Task: estimate the r2SCAN meta-GGA result for a TiNi₂Ga/c-BN(001) stack.
Answer: interface energy 4.02 J m-2

Task: estimate the r2SCAN meta-GGA result for a Ti₅Si₃/CdS(0001) stack.
Answer: interface energy -0.37 J m-2

Task: estimate the r2SCAN meta-GGA result for a ScPd₃/4H-SiC(000-1) stack.
Answer: interface energy 1.42 J m-2

Task: estimate the r2SCAN meta-GGA result for Au3Zn on AlP(110).
Answer: interface energy 0.80 J m-2

Task: estimate the r2SCAN meta-GGA result for ZrIr2 on CdTe(001).
Answer: interface energy 1.07 J m-2

Task: estimate the r2SCAN meta-GGA result for a Tl/Si(100) stack.
Answer: interface energy 0.92 J m-2

Task: estimate the r2SCAN meta-GGA result for ScGe on GaN(0001).
Answer: interface energy -0.11 J m-2

Task: estimate the r2SCAN meta-GGA result for a TaNi₂Ga/diamond(100) stack.
Answer: interface energy 4.37 J m-2

Task: estimate the r2SCAN meta-GGA result for a Co₂Si/Ga₂AsSb(001) stack.
Answer: interface energy 1.49 J m-2

Task: estimate the r2SCAN meta-GGA result for a Ni/3C-SiC(110) stack.
Answer: interface energy 1.66 J m-2

Q: What does r2SCAN meta-GGA give for a Ta₂Si/Si(100) stack, with segregated W?
A: The interface energy is 1.40 J m-2.

Q: What does r2SCAN meta-GGA give for a HfSn/InAlP₂(110) stack?
A: The interface energy is 0.07 J m-2.

Task: estimate the r2SCAN meta-GGA result for a Gd₃Si₅/Si(111) stack, with segregated Ga.
Answer: interface energy 0.27 J m-2